Crystal & Space group & Theory & Result \\
\hline
Zn4Rh5Si & P4/mmm, tetragonal & PBEsol & cell volume V (Z = 1) 129.8 Å³ \\
MgCd4S2Se3 & R3m & r²SCAN & volume of the conventional unit cell (hexagonal axes) 806.5 Å³; number of formula units Z 3 \\
Cu2CdB2O6 & I-42m, tetragonal & r2SCAN+U & unit cell volume 491.0 Å³; number of atoms in the cell 44; volume per atom 11.16 Å³ \\
Ta2BaO6 & P-31m, trigonal & r²SCAN & volume of the conventional unit cell (Z = 1) 140.8 Å³ \\
ZnSiO3 & C2/m, monoclinic & MACE-MPA-0 (machine-learned potential) & unit cell volume 194.1 Å³; number of atoms in the cell 20 \\
ZrN & R3m, rhombohedral & r²SCAN & volume of the unit cell (hexagonal axes) 147.4 Å³; number of atoms in the cell 12 \\
Ir2W & P21/m, monoclinic & LDA & unit cell volume (12 atoms) 170.4 Å³ \\
AlGa5Sb6 & R3, rhombohedral & MACE-MPA-0 (machine-learned potential) & volume of the unit cell (hexagonal axes, Z = 3) 1070 Å³ \\
PbLaS2Cl & P21/m, monoclinic & HSE06 & volume of the unit cell 344.8 Å³; number of formula units Z 2 \\
MgSc3As4 & Pm-3m, cubic & r²SCAN & unit cell volume (Z = 1) 165.1 Å³ \\
Rh4NiNb4 & I4/mmm, tetragonal & r²SCAN & volume of the conventional unit cell (18 atoms) 273.1 Å³ \\
Pb2SrBa7Te10 & Amm2, orthorhombic & PBEsol & unit cell volume (40 atoms) 1594 Å³ \\